Task: estimate the r²SCAN result for intermetallic Ba2RhGa7 (space group #115).
Answer: volume 21.8 Å³/atom

Q: What does r²SCAN+U give for Ba2FeWO6 (space group R-3m)?
A: The electrons per atom (filled shells, Ba 5p) is 5.9, the band centre from the valence band top (filled shells, Ba 5p) is -12.20 eV, the electrons per atom (filled shells, Fe 3d) is 6.1, the band centre from the valence band top (filled shells, Fe 3d) is -3.93 eV, the electrons per atom (filled shells, W 5d) is 3.0 and the band centre from the valence band top (filled shells, W 5d) is -5.63 eV.

Q: What does r²SCAN give for tungsten aluminum boride MAB phase?
A: The volume is 11.5 Å³/atom.

Q: What does r²SCAN give for intermetallic Hf2NbBi (space group #123)?
A: The states at the Fermi level per eV per atom of its element (Hf 5d) is 0.62, the states at the Fermi level per eV per atom of its element (Nb 4d) is 0.68, the states at the Fermi level per eV per atom of its element (Bi 6s) is 0.037 and the states at the Fermi level per eV per atom of its element (Bi 6p) is 0.13.

Q: What does r²SCAN give for Pd7SnGe2 (palladium tin germanide) (space group #139)?
A: The volume is 16.2 Å³/atom.

Task: estimate the r²SCAN result for BaSn3O4 (barium tin oxide) (space group #190) (T = 300 K).
Answer: median free path (heat carriers) 41 nm, median speed (heat carriers) 2.1 km/s and median lifetime (heat carriers) 21 ps

Task: estimate the PET-MAD, harmonic, on a structure that the potential relaxed and DFT didn't result for BaYO(BO3) (space group #40).
Answer: lowest optical phonon at Γ (negative if imaginary) by a learned potential -35 cm⁻¹, highest phonon at Γ without the LO shift by a learned potential 1292 cm⁻¹, lowest phonon among the waves that double the cell (negative if imaginary) by a learned potential -40 cm⁻¹, most imaginary phonon (negative, or 0 if there is none) by a learned potential -40 cm⁻¹ and top of the phonon spectrum by a learned potential 1334 cm⁻¹

Q: What does HSE give for IrS4 (iridium sulfide) (space group #12)?
A: The calculated band gap is 2.12 eV.

Q: What does r²SCAN with HSE06 band edges give for N incorporated on the O sublattice in MgSn2O5 (magnesium tin oxide) (space group #63) (8f (0, 0.31, 0.06), growth conditions giving the lowest defect formation energy)?
A: The formation energy with Fermi level in mid gap is 3.05 eV.

Q: What does r²SCAN for the defects, against the other code's G0W0 band edges give for corundum-type indium oxide (space group #167)?
A: The p-type doping limit above G0W0's valence-band top is 1.27 eV and the n-type doping limit below G0W0's conduction-band bottom is -2.19 eV.

Task: estimate the an optimally tuned hybrid with spin-orbit coupling result for PdSi64 (palladium silicide) (space group #215).
Answer: calculated band gap 1.11 eV

Q: What does r²SCAN+U give for AgCrF4 (silver chromium fluoride) (space group #14)?
A: The highest phonon frequency is 657 cm-1, the highest longitudinal phonon frequency at gamma is 650 cm-1, the mean phonon frequency is 271 cm-1, the Debye temperature of the mean phonon frequency is 521 K, the widest phonon gap is 0 cm-1 and the zero point energy is 50.5 meV/atom.

Q: What does r²SCAN give for Cd5SSe2Te2 (space group #160)?
A: The lowest optical phonon at the zone centre (negative if imaginary) is 18.56 cm⁻¹.

Task: estimate the r²SCAN result for intermetallic VFe2Ni (space group #123).
Answer: field gradient Vzz (V) -0.05 ×10²¹ V/m², field gradient's asymmetry (V) 0.00, quadrupole coupling size (V) 0.064 MHz, highest NQR line (V) 0.014 MHz, field gradient Vzz (Fe) 2.49 ×10²¹ V/m² and field gradient's asymmetry (Fe) 0.60

Task: estimate the r²SCAN+rVV10 result for InSbGeTe4 (space group #160).
Answer: formation energy -0.19 eV/atom

Q: What does r²SCAN give for intermetallic ScCu2Zn (space group #194)?
A: The mean Bader charge (Sc) is 1.59 e, the mean Bader charge (Cu) is -0.74 e and the mean Bader charge (Zn) is -0.12 e.

Task: estimate the GGA-PBEsol result for NbGe (niobium germanide) (space group #71) (uniaxial strain ∥ [100]: -1.5%).
Answer: density of states within about 0.2 eV of the Fermi level 0.355 states/eV per atom, mean Fermi velocity 3.071 10⁵ m/s, energy relative to the unstrained cell 1.511 meV/atom and uniaxial stress, positive in tension -1.466 GPa

Task: estimate the r²SCAN+rVV10 result for CaCu2F12 (space group P-4m2).
Answer: quadrupole coupling size (Cu) 5.58 MHz and highest NQR line (Cu) 2.83 MHz

Task: estimate the r²SCAN with HSE06 band edges result for a Li antisite on the Ta site in Li2TaNbO6 (lithium tantalum niobium oxide) (space group #146) (remark: further charges may be stable).
Answer: transition level above valence band (+1/0) 1.74 eV, transition level below conduction band (+1/0) 3.37 eV, transition level above valence band (0/-4) 1.99 eV and transition level below conduction band (0/-4) 3.11 eV

Q: What does MACE-MPA-0+D3(BJ) (machine-learned potential) give for Na2LaBiTeS3 (space group #6) (uniaxial strain ∥ [001]: +1%)?
A: The energy relative to the unstrained cell is 0.440 meV/atom and the uniaxial stress, positive in tension is 0.538 GPa.

Q: What does rev-vdW-DF2 give for Pt incorporated on the Ti sublattice in 1T-titanium ditelluride (1 out of 9)?
A: The substitution energy is 1.70 eV.

Task: estimate the r²SCAN+rVV10 result for Y3PtTe (space group P21/m).
Answer: electrons per atom (filled shells, Te 5p) 4.5 and band centre from the Fermi level (filled shells, Te 5p) -4.11 eV

Q: What does HSE give for cubic perovskite yttrium orthoaluminate (space group #221)?
A: The hole mass (harmonic mean over directions) is 0.732 m_e and the median energy of the optical transitions is 11.11 eV.

Q: What does r²SCAN give for La3Rh3Zn (space group Cmcm)?
A: The calculated band gap is 0.00 eV.

Task: estimate the r²SCAN result for the Mössbauer hyperfine parameters of 99Ru in TlRuF5 (thallium ruthenium fluoride) (space group #15).
Answer: isomer shift against Ru metal (Ru) -0.39 mm/s, quadrupole coupling (Ru) -1.40 mm/s, field gradient Vzz (Ru) -18.1 ×10²¹ V/m² and field gradient's asymmetry (Ru) 0.67

Task: estimate the r²SCAN result for NaAgGa2O4 (space group I-4).
Answer: field gradient Vzz (Na) 1.44 ×10²¹ V/m², field gradient's asymmetry (Na) 0.00, quadrupole coupling size (Na) 3.62 MHz, highest NQR line (Na) 1.81 MHz, field gradient Vzz (Ag) 8.01 ×10²¹ V/m² and field gradient's asymmetry (Ag) 0.00

Task: estimate the r²SCAN+U+rVV10 result for CaPbMnCl6 (calcium lead manganese chloride) (space group #163).
Answer: volume 27.0 Å³/atom

Task: estimate the r²SCAN result for intermetallic BaPd3Zn2 (space group #191).
Answer: wavelength (dip in reflectance) 510 nm and reflectance (dip in reflectance) 51 %

Q: What does r²SCAN+DMFT at 600 K with U = 6.4 eV and a fixed double counting give for Mo3Mn3C (molybdenum manganese carbide) (space group #227) (u: 6.4, double counting: fixed, bands: r2scan, kelvin: 600)?
A: The magnetic ions' share of the states at the poorer edge of the gap by DMFT, taken as 0 if there is no gap or a wide band sets it is 0.00 %.

Task: estimate the r²SCAN result for intermetallic Mg2TiIr2 (space group #139).
Answer: energy given off on taking up solid Mg 0.01 eV per Mg atom and mass that the first step takes up as Mg 37.5 %

Q: What does HSE give for CsRbHg2F8 (space group I-4)?
A: The calculated band gap is 2.11 eV.

Q: What does r²SCAN+rVV10 give for BaSrSiS4 (space group #11)?
A: The highest phonon frequency is 575 cm-1, the highest longitudinal phonon frequency at gamma is 575 cm-1, the mean phonon frequency is 215 cm-1, the Debye temperature of the mean phonon frequency is 413 K, the widest phonon gap is 107 cm-1 and the zero point energy is 40.1 meV/atom.